Compound	Method	Remark	Result
Fm-3m Mg2Ge(111) on Fm-3m BaO(100)	r2SCAN+rVV10	-	work of separation 0.991 J/m²; shortest distance across 1.99 Å; interface dipole 2.30 eV
Ni(111) on La-ended La2SiO5(010) (X1 oxyorthosilicate structure)	r2SCAN+rVV10	this method failed a lab check: a work of adhesion's change between two substrates	work of separation 1.22 J/m²; work of adhesion (at most twice the metal's surface energy) 1.22 J/m²; contact angle 120 degrees
TiO₂(101) (I4₁/amd)/zinc-blende ZnTe(110) interface	r2SCAN+rVV10	-	work of separation 0.222 J/m²; shortest distance across 2.69 Å; interface dipole 0.124 eV
bcc V(110)/cubic RuAl(110) interface, coincidence cell 2	r2SCAN+rVV10	-	work of separation 5.75 J/m²; shortest distance across 2.46 Å; contact potential 0.148 eV
cubic ZrN(100)/orthorhombic CuTe(001) interface	r2SCAN+rVV10	-	work of separation 1.30 J/m²; shortest distance across 3.02 Å; contact potential -2.55 eV
Cd(0001) on B-ended ScB2(0001) (aluminium diboride structure)	r2SCAN+rVV10	-	work of separation 2.17 J/m²; work of adhesion (at most twice the metal's surface energy) 0.92 J/m²; contact angle 0 degrees; spacing 2.26 Å
tetragonal MgF₂(100)/rhombohedral BaGeF₆(112̄0) interface	r2SCAN+rVV10	-	work of separation 0.40 J/m²; shortest distance across 2.00 Å; interface dipole 0.98 eV
Li(110) on AlN(11−20) (wurtzite structure)	r2SCAN+rVV10	this method failed its lab check	work of separation 1.52 J/m²; work of adhesion (at most twice the metal's surface energy) 1.10 J/m²; contact angle 0 degrees
tetragonal PbClF(001)/tetragonal PrOCl(001) interface	r2SCAN+rVV10	-	work of separation 0.652 J/m²; shortest distance across 3.07 Å; interface dipole -0.348 eV
tetragonal Dy₂O₂Te(103)/tetragonal BaTiO₃(110) interface	r2SCAN+rVV10	-	work of separation 1.48 J/m²; shortest distance across 2.01 Å; interface dipole 0.32 eV
fcc Pt(110)/orthorhombic W₂C(111) interface, coincidence cell 4	r2SCAN+rVV10	-	work of separation 5.71 J/m²; shortest distance across 2.10 Å; contact potential 0.991 eV
bcc Nb(110)/monoclinic ScAl₃N₄(010) [wurtzite (11-20)] interface	r2SCAN+rVV10	this method failed a lab check: work of separation	work of separation 2.42 J/m²
tetragonal Sn(110)/tetragonal BaNb₄O₆(100) interface	r2SCAN+rVV10	-	work of separation 1.86 J/m²; shortest distance across 2.86 Å; contact potential 1.21 eV
rock-salt ThP(100)/orthorhombic Na₂PtO₂(001) interface, coincidence cell 2	r2SCAN+rVV10	this method failed a lab check: work of separation	work of separation 1.02 J/m²
cubic SrZrO₃(110)/antifluorite Na₂Te(110) interface	r2SCAN+rVV10	-	work of separation 0.89 J/m²; shortest distance across 2.19 Å; interface dipole 0.50 eV
I4/mmm ZrH2(112) on P42/n Nb3Si(100)	r2SCAN+rVV10	-	work of separation 3.08 J/m²; shortest distance across 2.00 Å; contact potential -0.36 eV